triclinic Hg1 O14 P4 V2 [P-1, No. 2] by r²SCAN+U → n-type DOS effective mass 1.1 m_e, Nc at 300 K 3e+19 cm⁻³, splitting between the lowest CB and the next like-spin CB 1.33 eV, exchange splitting between the conduction band minima of the two spin channels 0.10 eV, hole effective mass mh* 22 m_e, m*_DOS,h 11 m_e
tetragonal Co8 Mn1 [I4/mmm, No. 139] by r²SCAN+SOC → spin magnetization 2.10 T
K2NiF4-type Ba2SnO4, temperature: 300 by Boltzmann equation in r²SCAN+rVV10 → r2SCAN BTE lattice thermal conductivity at 300 K, averaged over x, y and z 6.62 W/mK, smallest principal value of the lattice thermal conductivity tensor at 300 K from r²SCAN with van der Waals interactions 5.41 W/mK, maximum-to-minimum directional phonon thermal conductivity ratio at 300 K from vdW-corrected r²SCAN 1.3, mean phonon Γ/ω (r2SCAN+vdW, 300 K) 2.3 %, off-diagonal share of the lattice thermal conductivity at 300 K from r2SCAN Boltzmann transport 3.14 %
cubic F6 Fe1 K2 Na1(110) surface [Fm-3m, No. 225] by r2SCAN meta-GGA → VBM depth below vacuum 6.62 eV
monoclinic C10H12N2O6SZn [C2/c, No. 15] by r²SCAN+rVV10 → N-site Vzz -7.16 ×10²¹ V/m², N-site field-gradient asymmetry parameter 0.11, N quadrupolar coupling constant CQ (absolute value) 3.54 MHz, highest-frequency N NQR line 2.75 MHz, Zn-site Vzz 7.92 ×10²¹ V/m², Zn-site field-gradient asymmetry parameter 0.22
tetragonal Co1 Cu1 F6 K2 [P4/mmm, No. 123] by HSE06 hybrid DFT → theoretical energy band gap 2.49 eV
rhombohedral Ga2 Ge1 Mg1 O6 [R3, No. 146] by DFT (PBEsol) → photon energy at which the absorption coefficient reaches 10 μm⁻¹ 4.341 eV, R(589 nm) 12.29 %, n at 589 nm 2.080, imaginary refractive index (589 nm) 0.000, n at 193 nm 2.443, imaginary refractive index (193 nm) 0.531
monoclinic Co1 K1 Na1 O3 [C2/c, No. 15] by r²SCAN+SOC → Co orbital moment for magnetization along the b axis 0.040 μB